We ran r²SCAN on trigonal Hg4SSeTe2 [P3m1] and found that its formation energy from the elements is -0.19 eV atom⁻¹.

We ran HSE on the point defect Ag_i in glassy Nb28.57O71.43 (at.%) (arithmetic mean over sites) (remark: this method failed its lab check; a learned potential made the glass; the carrier often lies away from the defect) and found that its transition level ε(+/0) measured from the VBM is 3.94 eV, its transition level ε(+/0) measured down from the CBM is 0.37 eV, its transition level ε(0/-) measured from the VBM is 4.00 eV, its transition level ε(0/-) measured down from the CBM is 0.31 eV, its transition level ε(+/-) measured from the VBM is 3.97 eV and its transition level ε(+/-) measured down from the CBM is 0.34 eV.

We ran r2SCAN+SOC on rhombohedral Li3SrTcN3 [R-3] and found that its spin splitting of the valence band is 0.00 meV, its k-linear spin-splitting coefficient of the valence band is 0.00 eV Å, its magnitude of the conduction-band spin splitting is 0.00 meV and its conduction band spin splitting parameter αc is 0.00 eV Å.

We ran r²SCAN on tetragonal ThCu2Si2 [I4/mmm] and found that its reflectance (λ = 450 nm) is 53 %, its reflectance (λ = 550 nm) is 51 %, its reflectance (λ = 633 nm) is 49 % and its reflectance (λ = 650 nm) is 49 %.

We ran r²SCAN on fct CoPt (-1% uniaxial strain parallel to [001]) (remark: without LO-TO splitting) and found that its maximum zone-center phonon frequency (no LO-TO splitting) is 212 cm^-1.

When the (10-1) facet of monoclinic PtAu(SO4)2 [C2/m] (O-terminated, with 3 O beneath, from the bulk band edges) is calculated with r²SCAN, the valence band maximum below the vacuum level is 7.39 eV.

We ran r²SCAN on Ca3(BO3)2 [Pnnm] and found that its EFG Vzz (B) is 2.74 ×10²¹ V/m², its boron electric field gradient (EFG) asymmetry parameter is 0.05, its absolute value of the nuclear quadrupole coupling constant of boron is 2.69 MHz and its position of the highest-frequency peak in the boron NQR spectrum is 1.35 MHz.

We ran r2SCAN+U on CsMnCl3·2H2O [Pcca] and found that its electron effective mass me* along the a direction is 0.41 m_0, its electron effective mass along the c axis is 0.49 m_0 and its electron effective mass along the b axis is 0.50 m_0.

We ran r²SCAN on the (100) facet of orthorhombic YPdZn [Pnma] (Y-terminated, with Zn beneath) and found that its scalar surface stress ½ Tr f (positive if tensile) is 0.9 N/m.

We ran r²SCAN on cubic Fe15Ni [Pm-3m] and found that its vibrational Helmholtz energy A_vib at 50 K is 41 meV/atom, its vibrational Helmholtz energy A_vib at 100 K is 40 meV/atom, its vibrational Helmholtz energy A_vib at 200 K is 28 meV/atom, its vibrational Helmholtz energy A_vib at 298 K is 6 meV/atom, its vibrational Helmholtz energy A_vib at 600 K is -102 meV/atom and its vibrational Helmholtz energy A_vib at 1000 K is -305 meV/atom.

We ran MVS on tetragonal ScB4P5 [I-4] and found that its calculated min. direct gap is 1.921 eV.

When monoclinic RaCmCl5 [C2/c] is calculated with r2SCAN+rVV10 shifted to the HSE06 gap, the refractive index (589 nm, 42° from c) is 1.85, the real part of the refractive index at 589 nm with the electric field 45° off the a axis is 1.88 and the refractive index along the b axis at 589 nm is 1.89.

We ran r2SCAN+U on RbMnF4·H2O [C2/c] and found that its rms vibrational amplitude of rubidium along a single axis at T = 298 K is 0.156 Å, its rms vibrational amplitude of manganese along a single axis at T = 298 K is 0.115 Å, its rms vibrational amplitude of oxygen along a single axis at T = 298 K is 0.155 Å, its rms vibrational amplitude of hydrogen along a single axis at T = 298 K is 0.200 Å and its rms vibrational amplitude of fluorine along a single axis at T = 298 K is 0.156 Å.

We ran r²SCAN on monoclinic Zr3Au2Zn4 [C2/m] and found that its Zr 4d PDOS at EF (states/eV/Zr atom) is 1.01, its Au 5d PDOS at EF (states/eV/Au atom) is 0.089 and its Zn 3d PDOS at EF (states/eV/Zn atom) is 0.014.

We ran r²SCAN on NaGe3P3 [Pmc21] and found that its elastic tensor component C44 is 11.1 GPa, its elastic tensor component C55 is 32.6 GPa and its elastic tensor component C66 is 13.0 GPa.

When the (111) facet of CrB-type nickel monoboride (sites: 2) is calculated with RPA, on RPBE's structures, the H adsorption energy (RPA) is -0.28 eV, the CO adsorption energy (RPA) is -0.71 eV and the adsorption energy difference (H minus CO) in the random phase approximation is 0.44 eV.